Simulation summary

- YZrIr2Ga4 [Amm2]: DFT-r2SCAN reflectance at a wavelength of 450 nm 49 %, reflectance at a wavelength of 550 nm 49 %, reflectance at a wavelength of 633 nm 53 %, reflectance at a wavelength of 650 nm 53 %
- Sb3O7 [Imma]: DFT-r2SCAN reflectance at a wavelength of 450 nm 18 %, reflectance at a wavelength of 550 nm 12 %, reflectance at a wavelength of 633 nm 10 %, reflectance at a wavelength of 650 nm 10 %
- Co2As [Fm-3m]: DFT-r2SCAN reflectance at a wavelength of 450 nm 45 %, reflectance at a wavelength of 550 nm 51 %, reflectance at a wavelength of 633 nm 54 %, reflectance at a wavelength of 650 nm 56 %
- La₆Ge₂BiSe₃ [C2/m]: r²SCAN+rVV10 reflectance at a wavelength of 450 nm 34 %, reflectance at a wavelength of 550 nm 31 %, reflectance at a wavelength of 633 nm 31 %, reflectance at a wavelength of 650 nm 31 %
- NiSnSe [Pca21]: DFT-r2SCAN reflectance at a wavelength of 450 nm 53 %, reflectance at a wavelength of 550 nm 56 %, reflectance at a wavelength of 633 nm 57 %, reflectance at a wavelength of 650 nm 57 %
- Zr2Co3Pt [R-3m]: DFT-r2SCAN reflectance at a wavelength of 450 nm 57 %, reflectance at a wavelength of 550 nm 59 %, reflectance at a wavelength of 633 nm 61 %, reflectance at a wavelength of 650 nm 61 %
- BaPdGa [Pbcm]: DFT-r2SCAN reflectance at a wavelength of 450 nm 49 %, reflectance at a wavelength of 550 nm 58 %, reflectance at a wavelength of 633 nm 60 %, reflectance at a wavelength of 650 nm 60 %
- MoHS [P2₁/m]: r²SCAN+rVV10 reflectance at a wavelength of 450 nm 31 %, reflectance at a wavelength of 550 nm 32 %, reflectance at a wavelength of 633 nm 32 %, reflectance at a wavelength of 650 nm 32 %
- Ca3Cu3Zn [C2/m]: DFT-r2SCAN reflectance at a wavelength of 450 nm 59 %, reflectance at a wavelength of 550 nm 68 %, reflectance at a wavelength of 633 nm 69 %, reflectance at a wavelength of 650 nm 70 %
- HfZr2NbN [P4/mmm]: DFT-r2SCAN reflectance at a wavelength of 450 nm 50 %, reflectance at a wavelength of 550 nm 54 %, reflectance at a wavelength of 633 nm 57 %, reflectance at a wavelength of 650 nm 57 %
- Zr2Pd3Cu2 [C2/m]: DFT-r2SCAN reflectance at a wavelength of 450 nm 50 %, reflectance at a wavelength of 550 nm 47 %, reflectance at a wavelength of 633 nm 52 %, reflectance at a wavelength of 650 nm 53 %
- Sr₂InPbP [P2₁/m]: r²SCAN+rVV10 reflectance at a wavelength of 450 nm 41 %, reflectance at a wavelength of 550 nm 46 %, reflectance at a wavelength of 633 nm 47 %, reflectance at a wavelength of 650 nm 47 %
- Pd₂Cu₉Au [P4/mmm]: DFT-r2SCAN reflectance at a wavelength of 450 nm 57 %, reflectance at a wavelength of 550 nm 64 %, reflectance at a wavelength of 633 nm 70 %, reflectance at a wavelength of 650 nm 71 %
- HfAuIn₂ [P4/mmm]: DFT-r2SCAN reflectance at a wavelength of 450 nm 55 %, reflectance at a wavelength of 550 nm 57 %, reflectance at a wavelength of 633 nm 57 %, reflectance at a wavelength of 650 nm 57 %
- Ti3Cu2Ga [P4/mmm]: DFT-r2SCAN reflectance at a wavelength of 450 nm 49 %, reflectance at a wavelength of 550 nm 49 %, reflectance at a wavelength of 633 nm 49 %, reflectance at a wavelength of 650 nm 49 %
- ScMg₈Au₆ [R-3]: DFT-r2SCAN reflectance at a wavelength of 450 nm 65 %, reflectance at a wavelength of 550 nm 62 %, reflectance at a wavelength of 633 nm 56 %, reflectance at a wavelength of 650 nm 56 %